Calculations on Cs2CaPuO6 in Fm-3m with r2SCAN meta-GGA yield a nearest neighbours (Pu–O) of 1.98 Å, a nearest neighbours (Ca–O) of 2.44 Å and a nearest neighbours (Cs–O) of 3.13 Å.
With r2SCAN with HSE06 band edges, we obtain for the Mg$_\text{La}$ defect in La$_{2}$O$_{2}$(SO$_{4}$) in C2/c (in the growth limit that most favours this defect) a formation energy with Fermi level in mid gap of 0.54 eV.